Within DFT (r2SCAN), ScTiIr2 (P4/mmm, #123) is found to have a λ_dip (reflectance) of 420 nm and a reflectivity at the dip wavelength of 46 %.